{"formula": "Mn6V5Si", "sg": "Cmmm, #65", "case": "(010) surface, 18.0 Å slab", "xc": "DFT (r2SCAN)", "remark": "doubtful", "surface energy σ [J m-2]": 2.36}
{"formula": "GaTa2C MAX phase", "sg": "P63/mmc, #194", "xc": "DFT (r2SCAN)", "plasma frequency along the a axis [eV]": 5.8, "ħω_p,c [eV]": 3.0}
{"formula": "Al4NiCuRh6", "sg": "I4/mmm, #139", "case": "-2.25% biaxial strain parallel to (100), zero out-of-plane strain", "xc": "DFT (r2SCAN)", "remark": "without LO-TO splitting", "maximum zone-center phonon frequency (no LO-TO splitting) [cm^-1]": 405}
{"formula": "Al2GaP3", "sg": "C2221, #20", "case": "(110) surface, 10.4 Å slab", "xc": "r2SCAN+SOC", "remark": "doubtful: it includes the strain energy of another functional's geometry", "surface energy σ [J m-2]": 1.68}
{"formula": "PdBaS2", "sg": "Cmcm, #63", "case": "substitutional Co impurity at the Pd site", "xc": "hybrid DFT (HSE06)", "donor level (+/0) above Ev [eV]": 0.29, "donor ionization energy (+/0) [eV]": 0.91}
{"formula": "Pb2NiPtO6", "sg": "R3, #146", "xc": "DFT (r2SCAN)", "net spin moment [Bohr magnetons per atom]": 0.20}
{"formula": "AgSr2N", "sg": "Cmcm, #63", "xc": "DFT (r2SCAN)", "calculated density [g/cc]": 5.10, "decomposition energy ΔEd (compound minus competing phases) [meV/atom]": 10, "cohesive energy [eV/atom]": 3.34, "DOS at the Fermi level [per eV per atom]": 0.09}
{"formula": "Sc2IrPd", "sg": "Fm-3m", "xc": "DFT (r2SCAN)", "formation energy from the elements [eV/atom]": -1.04}
{"formula": "TaCuO3", "sg": "C2/m, #12", "xc": "DFT (r2SCAN)", "strongest IR peak position [cm^-1]": 796, "band strength A of the most intense IR absorption [km/mol]": 1073, "total IR intensity [km/mol]": 5637, "highest LO frequency of the IR-active modes [cm^-1]": 955}
{"formula": "Pd2Co", "sg": "I4/mmm, #139", "xc": "DFT (r2SCAN)", "D(EF) [per eV per atom]": 0.68}
{"formula": "RbZn4As3", "sg": "P4/mmm", "xc": "MACE-MPA-0 (machine-learned potential)", "softest optical mode frequency at q = 0 (negative if unstable) [cm^-1]": 41.73}
{"formula": "ZrTeSe4", "sg": "C2/m, #12", "xc": "rVV10", "softest optical mode frequency at q = 0 (negative if unstable) [cm^-1]": 29.98}